Simulation summary

With r2SCAN, we obtain for RuAsTe [P21/c, monoclinic] a lowest zone-centre optic mode frequency (negative when imaginary) of 100.9 1/cm.
With HISS, we obtain for Zr2N [P42/mnm] a theoretical band-gap energy of 0.00 eV.
With r2SCAN, we obtain for orthorhombic cesium lead tribromide an average electron effective mass of 0.71 m₀.
Calculations on Sb incorporated on the Ti sublattice in HfTiS2Se2 [P2/m, monoclinic] (1 of 4 replaced) with rev-vdW-DF2 yield an energy of substitution of 3.48 eV.
With r2SCAN, we obtain for the (001) surface of Cu3Mo2O9 [Pnma] (ending in O over O and Mo) an on-site magnetic moment μ of the outermost Cu atoms of 0.64 Bohr magnetons.
Calculations on a film of Pd2Si on 4H-SiC(0001) with r2SCAN with HSE06 band edges (remark: this method failed its lab check) yield an Ec − EF at the interface of 1.73 eV and an EF − Ev at the interface of 1.40 eV.
With r2SCAN + spin-orbit coupling, we obtain for NbNiPt5 [P4/mmm, tetragonal] a local orbital moment on Nb for spin quantisation along the c axis of 0.006 Bohr magnetons and a Nb orbital moment for magnetization along [110] of -0.003 Bohr magnetons.
With HSE06, we obtain for NiAg5 [Cmmm] a lowest zone-centre optic mode frequency (negative when imaginary) of 92.80 1/cm.
Calculations on Cs3NaPb4 [Cmcm] with r2SCAN yield a mean Cs on-site force constant of 16 N/m, a mean Na on-site force constant of 26 N/m and a mean Pb on-site force constant of 63 N/m.
With r2SCAN, we obtain for Cd3TeO6 [R-3] a rigidity modulus of 42.3 GPa, an elastic modulus (E) of 114 GPa, a Poisson ratio of 0.35, a ρ of 6.88 g/cc, an incompressibility K of 126 GPa and a universal anisotropy index A^U of 0.34.
With MS-PBEl, we obtain for Ag3Zn [Pm-3m] a D(E) averaged from about 0.2 eV below to about 0.2 eV above EF of 0.265 states/eV per atom and an average Fermi velocity of 12.00 10⁵ m/s.
Calculations on CaNi2Zn3 [P6/mmm, hexagonal] with r2SCAN yield an energy of the highest-frequency phonon mode of 34 meV.
With r2SCAN, we obtain for BaMgRhSi [P4/nmm, tetragonal] a wavelength of the reflectance dip of 480 nm and a R at the reflectance dip of 38 %.
Calculations on ordered Hg0.5Zn0.5O [I-42d, tetragonal] with r2SCAN yield an imaginary part of the dielectric constant due to interband transitions at 0.5 eV of 6.2, an imaginary part of the dielectric constant due to interband transitions at 0.75 eV of 5.1, an imaginary part of the dielectric constant due to interband transitions at 1 eV of 4.4, an imaginary part of the dielectric constant due to interband transitions at 1.25 eV of 3.7, an imaginary part of the dielectric constant due to interband transitions at 1.5 eV of 3.3 and an imaginary part of the dielectric constant due to interband transitions at 2 eV of 2.8.
With HSE06, we obtain for Nb2Pt [I4/mcm, tetragonal] a lowest zone-centre optic mode frequency (negative when imaginary) of 97.37 1/cm.
With r2SCAN+U, we obtain for SrCa7Mn7TiO21 [P1, triclinic] a ħω_p of 1.40 eV, a r.m.s. Fermi speed of 3.28 ×10⁵ m/s, an interconnect figure of merit ρλ of 88.2 ×10⁻¹⁶ Ω m², a lowest Drude plasma frequency of 1.28 eV, a largest intraband plasma frequency of 1.59 eV and a resistivity × MFP along the best axis of 73.3 ×10⁻¹⁶ Ω m².